Simulation summary

r2SCAN predicts that tetragonal Pt2FeAl [P4/mmm] has a unit-cell volume (4 atoms) of 56.52 Å³ and a volume per atom of 14.13 Å³.
PBEsol gives orthorhombic WSiGe [Cmmm] a unit-cell volume of 169.9 Å³ and a number of formula units Z of 4.
r2SCAN gives tetragonal VCu2Au [P4/nmm] a unit-cell volume (8 atoms) of 108.6 Å³.
revPBE+D3 predicts that L12 HfRh3 has a unit-cell volume of 58.96 Å³ and a number of formula units Z of 1.
r²SCAN+U gives monoclinic Co2InAlO6 [P2_1/c] a unit-cell volume of 750.4 Å³ and a number of formula units Z of 8.
r2SCAN predicts that Na2CaSiO4 [P21/m] has a unit-cell volume (Z = 2) of 198.7 Å³ and a volume per atom of 12.42 Å³.
r2SCAN gives tetragonal SrCuO [P4/nmm] a unit-cell volume of 291.8 Å³ and a number of formula units Z of 6.
HSE06 predicts that tetragonal HfPtIn5 [P4/mmm] has a unit-cell volume of 155.1 Å³ and a number of formula units Z of 1.
PBEsol predicts that orthorhombic SrCaGa2 [Amm2] has a unit-cell volume of 217.8 Å³ and a number of formula units Z of 2.
r2SCAN predicts that Li2Cu2SiTe3Se [Pnma] has a unit-cell volume of 850.0 Å³ and a number of formula units Z of 4.
r2SCAN gives YBiHf2O8 [P1] a unit-cell volume of 150.6 Å³ and a number of formula units Z of 1.
HSE06 predicts that tetragonal RbAgSe [P4/nmm] has a unit-cell volume of 171.9 Å³ and a number of formula units Z of 2.